Computed values

Q: What does r2SCAN give for hexagonal Sc3RuPt2Ga3 [P-62m, No. 189]?
A: The λe-ph is 0.49, the partial λ of the lowest three phonon branches relative to λ_tot is 24 %, the superconducting Tc is 0.94 K, the anisotropic superconducting transition temperature is 1.2 K, the McMillan Tc is 1.1 K and the critical temperature Tc estimated with the Allen–Dynes equation is 1.1 K.

Task: estimate the PBEsol+DMFT result for tetragonal palladium tetrafluoride (PdF4) [I41md, No. 109].
Answer: maximum long-time d-shell magnetic moment in the paramagnetic phase 0.036 μ_B and largest unscreened (instantaneous) d-shell local moment 1.038 μ_B

Task: estimate the r2SCAN result for triclinic V2W4Mo [P1, No. 1].
Answer: N(EF) with SOC 0.45 per eV per atom

Q: What does r²SCAN+rVV10 give for Rb5SbS4Br2 [Amm2]?
A: The unsigned quadrupole coupling constant (QCC) of Br is 34.3 MHz and the highest Br NQR frequency is 17.2 MHz.

Task: estimate the r2SCAN result for monoclinic PaCrAl [C2/m, No. 12].
Answer: number of electrons in occupied 6d states per Pa atom 3.2, centroid of the occupied Pa 6d PDOS (EF = 0) -2.30 eV, number of electrons in occupied 5f states per Pa atom 1.7, centroid of the occupied Pa 5f PDOS (EF = 0) -1.05 eV, number of electrons in occupied 3d states per Cr atom 5.2 and centroid of the occupied Cr 3d PDOS (EF = 0) -1.58 eV

Task: estimate the HSE06+D3 result for monoclinic C6H3Cl3 [C2/c, No. 15].
Answer: average distance from the Cl site to its first coordination shell 1.707 angstrom

Task: estimate the r²SCAN+rVV10 result for Cs4SbBr [C2/c].
Answer: principal component of the electric field gradient at the antimony site 12.1 ×10²¹ V/m², EFG asymmetry parameter η at the Sb site 0.27, unsigned quadrupole coupling constant (QCC) of Sb 158 MHz, highest Sb NQR frequency 46.8 MHz, principal component of the electric field gradient at the bromine site -7.32 ×10²¹ V/m² and EFG asymmetry parameter η at the Br site 0.03

Task: estimate the r²SCAN+rVV10 result for Ba2ErInS5 [Cmc21].
Answer: a-axis electron effective mass 0.23 m₀, c-axis electron effective mass 0.39 m₀ and me* along b 0.66 m₀

Q: What does r²SCAN+rVV10 give for cubic Ba6In2OF [Fm-3m, No. 225]?
A: The C_abs/V of a small sphere in water (400–700 nm) is 29 μm²/μm³ and the C_abs/V of a small sphere in water (700–1350 nm) is 8.6 μm²/μm³.

Task: estimate the r2SCAN result for a pair made of Ga-site Si and Ga-site Sn in monoclinic IGZO (InGaZnO4) [P2/m, No. 10] (ordered alloy) (remark: at or just beyond a band edge in HSE06).
Answer: (2+/0) transition level above the valence band 2.06 eV

Task: estimate the r2SCAN result for orthorhombic WIr2Al8 [Immm, No. 71].
Answer: average volume per atom 15.1 A^3/atom

Task: estimate the r2SCAN result for tetragonal Ni8In2P [P4/mmm, No. 123].
Answer: principal component of the electric field gradient at the indium site -0.81 ×10²¹ V/m², EFG asymmetry parameter η at the In site 0.00, unsigned quadrupole coupling constant (QCC) of In 15.2 MHz, highest In NQR frequency 2.53 MHz, principal component of the electric field gradient at the phosphorus site 1.48 ×10²¹ V/m² and EFG asymmetry parameter η at the P site 0.00